{"formula": "MgVO₂", "sg": "Fd-3m, no. 227", "xc": "r²SCAN+U and HSE06", "electronic permittivity": 4.05, "ionic permittivity": 5.19, "refractive index": 2.01, "birefringence": 0.000, "reflectance below the gap": 0.113, "electronic polarisability [Å³ per formula unit]": 4.66}